We ran DFT-r2SCAN on AlGa2P3 in I-4m2, No. 119 and found that its bulk modulus K is 89 GPa. We ran r²SCAN with HSE06 band edges on the Na self-interstitial in Cd2Na14O9 in P-3, No. 147 (in the growth limit that most favours this defect) and found that its energy of defect formation with the Fermi level at the gap centre is -0.50 eV. We ran r²SCAN+rVV10 on BaBr2 (100) on AlF3 (01-12) and found that its W_sep is 0.99 J m-2, its shortest interfacial contact distance is 2.43 Å and its interface dipole (ID) is -1.86 eV. When Hf2N3Na in P-3m1, No. 164 is calculated with rev-vdW-DF2, the theoretical band gap Eg is 2.0 eV. When Li2Sn2Te3 in R-3m, No. 166 is calculated with r²SCANh, the magnetization M is 0.0 μB/atom. We ran DFT-r2SCAN on CaLa12Ni6 in Im-3, No. 204 and found that its number of electrons outside the atoms per formula unit is 0.50. When Co3Cr2Ta6V in Immm, No. 71 is calculated with DFT-r2SCAN (remark: doubtful), the lowest optical-branch frequency at the BZ center (negative for an imaginary mode) is 96.77 cm-1. When CaZn2Ti2O7 in Imm2 is calculated with DFT-r2SCAN, the stiffness coefficient c44 is 54.8 GPa, the stiffness coefficient c55 is 43.4 GPa and the stiffness coefficient c66 is 69.0 GPa.